- CuInSnTe3Se [No. 1]: hybrid DFT (HSE06) volume of the conventional unit cell (Z = 1) 222.3 Å³